Simulation summary

With r2SCAN+rVV10, we obtain for Sr4Rh (Cmmm, No. 65) a Rh-site Vzz of -2.31 ×10²¹ V/m² and a rhodium electric field gradient (EFG) asymmetry parameter of 0.74.
With DFT-r2SCAN, we obtain for Ti4FeCu (P4/mmm, No. 123) a Fe-site Vzz of 0.90 ×10²¹ V/m², an iron electric field gradient (EFG) asymmetry parameter of 0.00, a Cu-site Vzz of -3.69 ×10²¹ V/m², a copper electric field gradient (EFG) asymmetry parameter of 0.00, a magnitude of CQ(Cu) of 19.6 MHz and a highest-frequency Cu NQR line of 9.82 MHz.
With DFT-r2SCAN, we obtain for La2RhZn (P2/m, No. 10) a Zn-site Vzz of 1.77 ×10²¹ V/m², a zinc electric field gradient (EFG) asymmetry parameter of 0.35, a magnitude of CQ(Zn) of 5.23 MHz and a highest-frequency Zn NQR line of 1.53 MHz.
With DFT-r2SCAN, we obtain for lanthanum fluoroselenide (P63/mmc, No. 194) a La-site Vzz of 13.0 ×10²¹ V/m², a lanthanum electric field gradient (EFG) asymmetry parameter of 0.00, a magnitude of CQ(La) of 65.0 MHz, a highest-frequency La NQR line of 13.9 MHz, a Se-site Vzz of 3.62 ×10²¹ V/m² and a selenium electric field gradient (EFG) asymmetry parameter of 0.00.
Calculations on SrPtSi2 (R-3m, No. 166) with DFT-r2SCAN yield a Sr-site Vzz of 2.12 ×10²¹ V/m², a strontium electric field gradient (EFG) asymmetry parameter of 0.00, a magnitude of CQ(Sr) of 15.7 MHz, a highest-frequency Sr NQR line of 2.61 MHz and a silicon electric field gradient (EFG) asymmetry parameter of 0.00.
With DFT-r2SCAN, we obtain for LaBi2O4Br (P4/mmm, No. 123) a La-site Vzz of -12.1 ×10²¹ V/m², a lanthanum electric field gradient (EFG) asymmetry parameter of 0.00, a magnitude of CQ(La) of 60.1 MHz, a highest-frequency La NQR line of 12.9 MHz, a Bi-site Vzz of -17.7 ×10²¹ V/m² and a bismuth electric field gradient (EFG) asymmetry parameter of 0.00.
With r2SCAN+U+rVV10, we obtain for CsAgCoCl4 (P21/m, No. 11) a Cs-site Vzz of -1.60 ×10²¹ V/m², a cesium electric field gradient (EFG) asymmetry parameter of 0.44, a magnitude of CQ(Cs) of 0.133 MHz, a highest-frequency Cs NQR line of 0.028 MHz, an Ag-site Vzz of -2.61 ×10²¹ V/m² and a silver electric field gradient (EFG) asymmetry parameter of 0.67.
Calculations on V3FePt12 (P4/mmm, No. 123) with DFT-r2SCAN yield a Fe-site Vzz of 2.00 ×10²¹ V/m² and an iron electric field gradient (EFG) asymmetry parameter of 0.00.
With r2SCAN+rVV10, we obtain for Tl2TeSe2 (C2/c, No. 15) a Tl-site Vzz of -10.2 ×10²¹ V/m², a thallium electric field gradient (EFG) asymmetry parameter of 0.61, a Te-site Vzz of 89.6 ×10²¹ V/m², a tellurium electric field gradient (EFG) asymmetry parameter of 0.03, a Se-site Vzz of 44.6 ×10²¹ V/m² and a selenium electric field gradient (EFG) asymmetry parameter of 0.63.
With DFT-r2SCAN, we obtain for scheelite-type AgTcO4 (I41/a) an Ag-site Vzz of -2.01 ×10²¹ V/m², a silver electric field gradient (EFG) asymmetry parameter of 0.00, a Tc-site Vzz of 2.64 ×10²¹ V/m², a technetium electric field gradient (EFG) asymmetry parameter of 0.00, a magnitude of CQ(Tc) of 8.25 MHz and a highest-frequency Tc NQR line of 1.37 MHz.
With DFT-r2SCAN, we obtain for Sr8Pd2Pt (C2/m, No. 12) a Pd-site Vzz of -3.55 ×10²¹ V/m², a palladium electric field gradient (EFG) asymmetry parameter of 0.25, a magnitude of CQ(Pd) of 56.6 MHz and a highest-frequency Pd NQR line of 16.8 MHz.
With DFT-r2SCAN, we obtain for Sc6GeSe3S2 (C2/m, No. 12) a Ge-site Vzz of 0.28 ×10²¹ V/m², a germanium electric field gradient (EFG) asymmetry parameter of 0.13, a magnitude of CQ(Ge) of 1.31 MHz, a highest-frequency Ge NQR line of 0.218 MHz, a S-site Vzz of 0.05 ×10²¹ V/m² and a sulfur electric field gradient (EFG) asymmetry parameter of 0.07.
With r2SCAN+rVV10, we obtain for CaZn2Br6·6H2O (C2/m, No. 12) a Ca-site Vzz of 0.95 ×10²¹ V/m², a calcium electric field gradient (EFG) asymmetry parameter of 0.28, a magnitude of CQ(Ca) of 0.942 MHz and a highest-frequency Ca NQR line of 0.200 MHz.
With r2SCAN+rVV10, we obtain for C24H26Cl14N4Si (C2/m, No. 12) a Si-site Vzz of -12.5 ×10²¹ V/m² and a silicon electric field gradient (EFG) asymmetry parameter of 0.02.
Calculations on LaTaAsO (P4/nmm) with DFT-r2SCAN yield an O-site Vzz of 1.10 ×10²¹ V/m², an oxygen electric field gradient (EFG) asymmetry parameter of 0.00, a magnitude of CQ(O) of 0.679 MHz and a highest-frequency O NQR line of 0.204 MHz.
With DFT-r2SCAN, we obtain for YAu2Si (Pnma) an Y-site Vzz of 3.01 ×10²¹ V/m², an yttrium electric field gradient (EFG) asymmetry parameter of 0.15, a Si-site Vzz of 1.76 ×10²¹ V/m² and a silicon electric field gradient (EFG) asymmetry parameter of 0.72.
Calculations on chromium(III) carbodiimide (R-3c, No. 167) with DFT-r2SCAN yield a Cr-site Vzz of 0.23 ×10²¹ V/m², a chromium electric field gradient (EFG) asymmetry parameter of 0.00, a magnitude of CQ(Cr) of 0.828 MHz, a highest-frequency Cr NQR line of 0.414 MHz, a C-site Vzz of -3.84 ×10²¹ V/m² and a carbon electric field gradient (EFG) asymmetry parameter of 0.28.
Calculations on BaRh(PO4)2 (C2/m, No. 12) with DFT-r2SCAN yield a Ba-site Vzz of -14.2 ×10²¹ V/m², a barium electric field gradient (EFG) asymmetry parameter of 0.18, a magnitude of CQ(Ba) of 80.8 MHz, a highest-frequency Ba NQR line of 40.6 MHz, a Rh-site Vzz of -7.61 ×10²¹ V/m² and a rhodium electric field gradient (EFG) asymmetry parameter of 0.50.
Calculations on Y3Pt4Ge2 (C2/m, No. 12) with DFT-r2SCAN yield a Ge-site Vzz of 12.8 ×10²¹ V/m², a germanium electric field gradient (EFG) asymmetry parameter of 0.24, a magnitude of CQ(Ge) of 60.6 MHz and a highest-frequency Ge NQR line of 10.0 MHz.
Calculations on Tl5GaCl6 (C2/m) with r2SCAN+rVV10 yield a Ga-site Vzz of 0.86 ×10²¹ V/m², a gallium electric field gradient (EFG) asymmetry parameter of 0.05, a magnitude of CQ(Ga) of 3.56 MHz and a highest-frequency Ga NQR line of 1.78 MHz.
Calculations on Ba3Rh2In3 (Cmcm, No. 63) with DFT-r2SCAN yield a Rh-site Vzz of -3.76 ×10²¹ V/m² and a rhodium electric field gradient (EFG) asymmetry parameter of 0.22.
With DFT-r2SCAN, we obtain for Mg3Pd2 (R-3, No. 148) a Pd-site Vzz of -5.63 ×10²¹ V/m², a palladium electric field gradient (EFG) asymmetry parameter of 0.47, a magnitude of CQ(Pd) of 89.8 MHz and a highest-frequency Pd NQR line of 25.9 MHz.
With DFT-r2SCAN, we obtain for ZnGa2SeS3 (P1) a Zn-site Vzz of 0.99 ×10²¹ V/m², a zinc electric field gradient (EFG) asymmetry parameter of 0.74, a magnitude of CQ(Zn) of 2.91 MHz, a highest-frequency Zn NQR line of 0.803 MHz, a Se-site Vzz of -19.6 ×10²¹ V/m² and a selenium electric field gradient (EFG) asymmetry parameter of 0.55.
With r2SCAN+rVV10, we obtain for Sr4Pb3SnTe8 (R-3m, No. 166) a Pb-site Vzz of 2.25 ×10²¹ V/m², a lead electric field gradient (EFG) asymmetry parameter of 0.12, a Sn-site Vzz of 1.04 ×10²¹ V/m² and a tin electric field gradient (EFG) asymmetry parameter of 0.00.
Calculations on RhIr2Cu (C2/m, No. 12) with DFT-r2SCAN yield a Rh-site Vzz of -6.49 ×10²¹ V/m², a rhodium electric field gradient (EFG) asymmetry parameter of 0.93, a Cu-site Vzz of -0.86 ×10²¹ V/m², a copper electric field gradient (EFG) asymmetry parameter of 0.42, a magnitude of CQ(Cu) of 4.55 MHz and a highest-frequency Cu NQR line of 2.34 MHz.
Calculations on Hf4SnTe5 (C2/m, No. 12) with r2SCAN+rVV10 yield a Sn-site Vzz of 1.40 ×10²¹ V/m² and a tin electric field gradient (EFG) asymmetry parameter of 0.55.
With DFT-r2SCAN, we obtain for La(CN2)Cl (P21/m, No. 11) a Cl-site Vzz of 2.30 ×10²¹ V/m², a chlorine electric field gradient (EFG) asymmetry parameter of 0.88, a magnitude of CQ(Cl) of 4.55 MHz and a highest-frequency Cl NQR line of 2.55 MHz.
With DFT-r2SCAN, we obtain for La2Ni2Ga (Immm, No. 71) a La-site Vzz of 8.67 ×10²¹ V/m², a lanthanum electric field gradient (EFG) asymmetry parameter of 0.34, a magnitude of CQ(La) of 43.2 MHz, a highest-frequency La NQR line of 9.14 MHz, a Ni-site Vzz of 6.46 ×10²¹ V/m² and a nickel electric field gradient (EFG) asymmetry parameter of 0.05.
Calculations on CsSr2BiO5 (Immm, No. 71) with DFT-r2SCAN yield a Cs-site Vzz of 17.1 ×10²¹ V/m², a cesium electric field gradient (EFG) asymmetry parameter of 0.30, a magnitude of CQ(Cs) of 1.42 MHz, a highest-frequency Cs NQR line of 0.301 MHz, a Sr-site Vzz of 4.48 ×10²¹ V/m² and a strontium electric field gradient (EFG) asymmetry parameter of 0.19.
With r2SCAN+rVV10, we obtain for La6RhCl11 (C2/m, No. 12) a Rh-site Vzz of 41.4 ×10²¹ V/m² and a rhodium electric field gradient (EFG) asymmetry parameter of 0.09.
Calculations on Rb2PaU3O12 (R-3m, No. 166) with DFT-r2SCAN yield a Rb-site Vzz of -0.24 ×10²¹ V/m², a rubidium electric field gradient (EFG) asymmetry parameter of 0.00, a magnitude of CQ(Rb) of 0.788 MHz and a highest-frequency Rb NQR line of 0.394 MHz.
Calculations on Pd3BiSe (Imma, No. 74) with DFT-r2SCAN yield a Bi-site Vzz of -47.6 ×10²¹ V/m², a bismuth electric field gradient (EFG) asymmetry parameter of 0.63, a magnitude of CQ(Bi) of 486 MHz, a highest-frequency Bi NQR line of 78.3 MHz, a Se-site Vzz of 8.07 ×10²¹ V/m² and a selenium electric field gradient (EFG) asymmetry parameter of 0.60.